Q: What does r2SCAN+rVV10 give for MnI₂·2H₂O [I4̄m2, No. 119]?
A: The cell volume V (Z = 2) is 297.9 Å³.